cubic ZnBe₃Se₄ (P4̄3m, #215) by GGA-PBEsol -> unit cell volume (8 atoms) 145.5 Å³
tetragonal In₆NiCuPd₄ (I4/mmm, #139) by HSE -> unit cell volume (Z = 2) 407.9 Å³
cubic SnCuPd (F4̄3m, #216) by r²SCAN -> unit cell volume (12 atoms) 222.6 Å³
tetragonal WTa₇Ge₈As₈ (P4mm, #99) by r²SCAN -> unit cell volume 403.7 Å³, number of atoms in the cell 24, volume per atom 16.82 Å³
Al2CrSe4 (P42/mnm) by r²SCAN -> unit cell volume 365.1 Å³, number of atoms in the cell 14, volume per atom 26.08 Å³
tetragonal In₂Nb₃Ta₃ (I4mm, #107) by GGA-PBEsol -> unit cell volume (16 atoms) 293.6 Å³
monoclinic AlIn₂Au₈ (C2/m, #12) by r²SCAN -> unit cell volume (Z = 2) 423.1 Å³, volume per atom 19.23 Å³
rhombohedral BiInCs₂I₆ (R3̄, #148) by PET-OMat-S (machine-learned potential) -> unit cell volume (hexagonal axes) 1551 Å³, number of atoms in the cell 30
GaAsS3 (Cmc21) by rev-vdW-DF2 -> unit cell volume 435.0 Å³, number of atoms in the cell 20, volume per atom 21.75 Å³
Ti2Mn4Ga3C3 (C2/c) by r²SCAN -> unit cell volume 577.0 Å³, number of atoms in the cell 48, volume per atom 12.02 Å³
Sc4InN5 (Immm) by GGA-PBEsol -> unit cell volume (20 atoms) 229.6 Å³
sphalerite-type cadmium(II) selenide by PBEsol+D3 -> unit cell volume (Z = 4) 217.2 Å³